Calculated properties

1. NbMgF6 (space group C2/m): DFT (r2SCAN) net magnetization 0.10 T
2. AgPtLa3 (space group C2/m): DFT (r2SCAN) net magnetization 0.010 T, degree of spin polarisation at the Fermi energy 5 %
3. Ba3Ag2Si4 (space group C2/m): DFT (r2SCAN) net magnetization 0.018 T, degree of spin polarisation at the Fermi energy -5 %
4. europium(II) hydride (space group Pnma): DFT (r2SCAN) net magnetization 2.04 T
5. Ba2SrMg (space group P4mm): DFT (r2SCAN) net magnetization 0.013 T, degree of spin polarisation at the Fermi energy 33 %
6. MnPbKCl6 (space group C2/c): r²SCAN+U+rVV10 net magnetization 0.18 T
7. Pd2Ni2V3As4 (space group Pm): DFT (r2SCAN) net magnetization 0.11 T, degree of spin polarisation at the Fermi energy 3 %
8. La6CoPt2Br3 (space group C2/m): r²SCAN+rVV10 net magnetization 0.015 T, degree of spin polarisation at the Fermi energy 0.0 %
9. RhMnBiO6 (space group P42nm): r²SCAN+U net magnetization 0.34 T, degree of spin polarisation at the Fermi energy 100 %
10. TlMgNpBr6 (space group P-31c): r²SCAN+rVV10 net magnetization 0.15 T
11. PdCuBaF6 (space group C2): r²SCAN+U net magnetization 0.079 T
12. Ba2CrH6 (space group Fm-3m): DFT (r2SCAN) net magnetization 0.28 T, degree of spin polarisation at the Fermi energy -36 %
13. Co3Ta (space group I4/mmm): DFT (r2SCAN) net magnetization 0.63 T, degree of spin polarisation at the Fermi energy -60 %
14. RhCuF6 (space group P-31c): DFT (r2SCAN) net magnetization 0.26 T
15. Cu2CoFe3P6O24 (space group R3): r²SCAN+U net magnetization 0.027 T
16. InRuF6 (space group R-3): DFT (r2SCAN) net magnetization 0.11 T
17. InNb4Te4Se4 (space group R3m): r²SCAN+rVV10 net magnetization 0.034 T
18. Ir7Ni3 (space group C2/m): DFT (r2SCAN) net magnetization 0.43 T, degree of spin polarisation at the Fermi energy -10 %
19. MnCr2SnO6 (space group R3): r²SCAN+U net magnetization 0.11 T
20. InNi9Zr2 (space group P4/mmm): DFT (r2SCAN) net magnetization 0.028 T, degree of spin polarisation at the Fermi energy -63 %
21. Ti3SBr7 (space group P3m1): r²SCAN+U+rVV10 net magnetization 0.12 T
22. TaMn2Te6 (space group C2/m): r²SCAN+rVV10 net magnetization 0.34 T, degree of spin polarisation at the Fermi energy 64 %
23. PuAg6F12 (space group R-3): DFT (r2SCAN) net magnetization 0.078 T, degree of spin polarisation at the Fermi energy 100 %
24. WV3Nb (space group C2/m): DFT (r2SCAN) net magnetization 0.031 T, degree of spin polarisation at the Fermi energy 7 %